Simulation summary

At the r2SCAN meta-GGA level, triclinic Mo2SiO5 [P-1] shows a net moment per formula unit of 0.00 μB.